Formula	Space group	Theory	Result
InSnTe3	C2/m, #12	r2SCAN+rVV10	S_vib at 50 K 56.5 J/(mol K); S_vib at 100 K 120.5 J/(mol K); S_vib at 200 K 200.0 J/(mol K); S_vib at 298 K 248.5 J/(mol K); S_vib at 600 K 334.5 J/(mol K); S_vib at 1000 K 398.5 J/(mol K)
Mg3ZrAg4	P4/mmm, #123	r2SCAN	energy above hull (E_hull) 29 meV/atom; cohesive energy of the solid 2.95 eV atom⁻¹; D(E_F) 0.39 per eV per atom; Sommerfeld constant without mass enhancement 7.44 mJ/(mol K²); density 6.67 g/cm^3